MnP2O7 (space group P21) | r2SCAN+U | magnetic moment 0.00 μB/formula unit
cubic HfFe5 (space group F-43m) | DFT (LDA) | magnetic moment 9.14 μB/formula unit
rhombohedral La2PbTe (space group R-3m) | r2SCAN+rVV10 | net magnetic moment 0.00 μB per formula unit
tetragonal Ru2Co11NiZn2 (space group I4/mmm) | DFT (r2SCAN) (remark: another spin order may be lower) | net magnetic moment 22.85 μB/formula unit
orthorhombic La3VO6 (space group Cmc2_1) | DFT (r2SCAN) (remark: the magnetic order is undecided) | total spin moment 2.0 μB/formula unit
trigonal Ba3CaFe2Se9 (space group P3m1) | DFT (LDA) (remark: not the ground state) | net moment per formula unit 0.04 μB
rhombohedral Na2RuBr6 (space group R-3) | HISS (remark: another spin order may be lower) | total magnetic moment 2.00 μB/formula unit
monoclinic Li2Ca2BeO4 (space group C2/m) | DFT (r2SCAN) | net magnetic moment 0.00 μB per formula unit
MnCl2 (space group P-3m1) | DFT (r2SCAN) | net magnetic moment per formula unit 0.00 μB
Mn2CoAu (space group P4/mmm) | DFT-PBE (remark: not the ground state) | net magnetic moment per formula unit 8.89 μB
orthorhombic Mn2Sn2O5 (space group Cmcm) | r2SCAN+U+rVV10 | total spin moment per formula unit 0.00 μB
orthorhombic WRuP (space group Pnma) | DFT (r2SCAN) | magnetic moment 0.00 μB per formula unit
Ca2Co3P (space group R-3m) | DFT-PBEsol (remark: another spin order may be lower) | net magnetic moment per formula unit 1.19 μB
AgCrNpO6 (space group P-31c) | DFT (r2SCAN) | total magnetic moment 2.00 μB/formula unit
tetragonal La3V4Fe3 (space group P4/nmm) | DFT (r2SCAN) (remark: the magnetic order is undecided) | net magnetic moment per formula unit 1.37 μB
hexagonal Zr5Sn3S (space group P6_3/mcm) | DFT (r2SCAN) | total spin moment per formula unit 0.00 μB